When tetragonal AgZr2 (I4/mmm, tetragonal) is calculated with r2SCAN, the C_abs/V of a small sphere in water (400–700 nm) is 13 μm²/μm³ and the C_abs/V of a small sphere in water (700–1350 nm) is 4.2 μm²/μm³.

When hexagonal Al3Sc5Y (P63/mcm, hexagonal) is calculated with r2SCAN, the electric field gradient (EFG) V_zz at yttrium nuclei is 1.25 ×10²¹ V/m², the yttrium electric field gradient (EFG) asymmetry parameter is 0.00, the electric field gradient (EFG) V_zz at aluminum nuclei is 0.93 ×10²¹ V/m², the aluminum electric field gradient (EFG) asymmetry parameter is 0.80, the size of the Al NMR quadrupolar coupling C_Q is 3.30 MHz and the highest pure quadrupole resonance frequency of aluminum is 0.902 MHz.